DFT results

Compound, Symmetry, Case, Functional, Result
Zn₂NI, "Pnma, no. 62", "(100)-oriented surface, 9.5 Å thick layer", HSE06, mean nearest-neighbour (NN) spacing 2.113 angstrom; slab thickness between the outermost nuclei 9.181 angstrom; separation of the closest pair of atoms 1.811 angstrom
MgCd₄O₅, "I4̄, no. 82", "(210)-oriented surface, top layer O, then MgCd₄O₃, from the bulk band edges", HSE06, E_vac − E_VBM 6.61 eV
Hf₂TiSe₄, "C2/m, no. 12", -, HSE06, theoretical bandgap 0.00 eV
CsKC2, Pnma, -, r2SCAN shifted to the HSE06 gap, long-wavelength refractive index 1.70; high-frequency relative permittivity 2.89; refractive index at a wavelength of 589 nm 1.73; optical birefringence (λ → ∞) 0.160; birefringence Δn at 589 nm 0.181; Abbe value 28
La₃Mg₄, "I4/mmm, no. 139", -, r²SCAN, N_5d(E_F) of La in states/(eV·La atom) 1.46; N_4f(E_F) of La in states/(eV·La atom) 0.14
Ca₂RuPdSn₄, "Amm2, no. 38", 119Sn Mössbauer parameters, r²SCAN, ⟨δ⟩ relative to CaSnO₃ or SnO₂ 1.90 mm/s
CsSnICl₂, "P2₁/m, no. 11", -, r2SCAN+rVV10, main component V_zz of the EFG tensor at Cs 1.11 ×10²¹ V/m²; η of the EFG at Cs 0.32; modulus of the cesium nuclear quadrupole coupling e²Qq/h 0.092 MHz; highest zero-field quadrupole resonance frequency of the Cs nuclei 0.020 MHz; main component V_zz of the EFG tensor at Sn -14.8 ×10²¹ V/m²; η of the EFG at Sn 0.10
Pd₂CuAg₆, "C2/m, no. 12", -, r²SCAN, stiffness coefficient c44 54.0 GPa; stiffness coefficient c55 30.7 GPa; stiffness coefficient c66 52.6 GPa; stiffness coefficient c15 16.3 GPa; stiffness coefficient c25 1.5 GPa; stiffness coefficient c35 -19.3 GPa